At the DFT (r2SCAN) level, C2Na2Pt (space group P-3m1) shows a hole effective mass in the ab plane of 9.3 m₀ and a m_h* (∥ c) of 0.18 m₀.

According to DFT (r2SCAN), In3Np (space group Pm-3m) has a 400–700 nm absorption cross section per volume of a sphere in water in the small-particle limit of 15 μm²/μm³ and a 700–1350 nm absorption cross section per volume of a sphere in water in the small-particle limit of 3.7 μm²/μm³.

At the hybrid DFT (HSE06) level, AlCa3FeO12SiZr2 (space group I-42d) shows a largest sphere-integrated Fe moment magnitude of 3.82 μ_B and a largest sphere-integrated O moment magnitude of 0.15 μ_B.

According to r2SCAN+rVV10 and r2SCAN, indium monosulfide (InS) (space group R-3m) has a frequency of the strongest Raman-active phonon of 144 cm-1, a % of total integrated Raman intensity in the dominant peak of 66, a Raman scattering efficiency of the most intense mode of 4500 ×10⁻⁹ per cm per sr, a total Raman scattering efficiency of 6800 ×10⁻⁹ per cm per sr and an average electronic contribution to the dielectric constant of 6.17.

According to r2SCAN+rVV10, C11H20PPd (space group P-1) has a CBM effective mass of 4.50 m₀.

According to DFT (PBEsol), Fe2Co (space group I4/mmm) (at 12 GPa) has a volume per atom of 10.5 Å3/atom.

According to r2SCAN+rVV10 and r2SCAN, ordered Hg0.2Cd0.8Se (space group R3m) (remark: signs depend on the cell's orientation) has a piezoelectric polarisation per unit strain, e15 of -0.14 C/m², a piezoelectric polarisation per unit strain, e22 of -0.21 C/m², a piezoelectric polarisation per unit strain, e31 of -0.14 C/m² and a piezoelectric polarisation per unit strain, e33 of 0.27 C/m².

According to r2SCAN+D3(BJ), xenon (Xe) (space group Fmmm) has a calculated band gap E_g of 6.81 eV. When Xe (solid) is measured, the band gap is 9.3 eV (solid, at zero pressure).

At the DFT (r2SCAN) level, BaGaRh2 (space group R-3m) shows a volume per atom of 23.8 Å3/atom.

According to hybrid DFT (HSE06), a PbCl2-type calcium fluoride(0 1 1) slab (outermost layer F, subsurface F and Ca, from the bulk band edges) has a surface ionisation energy of 9.82 eV. Measurements on CaF2 (Fm-3m) find a surface ionisation energy of 11.96 eV (printed as work function, Fermi energy plus half the gap).

At the DFT (r2SCAN) level, Cu2NiW (space group Pmm2) shows a ρ of 12.40 g cm⁻³, an E_hull (compound itself excluded from the hull) of 50 meV per atom, an energy of cohesion of 5.08 eV/atom and a Fermi-level density of states of 0.45 per eV per atom.

At the DFT (r2SCAN) level, GeIrSc (space group P-62m) shows a maximum ρλ over the transport axes of 71.7 ×10⁻¹⁶ Ω m².